| Crystal | Symmetry | Functional | Minimum optical phonon frequency ω$_{min}$ at the Γ point (imaginary modes negative) [1/cm] |
|---|---|---|---|
| Ag$_2$Al$_2$Sr | P4/nmm | HSEsol | 60.87 |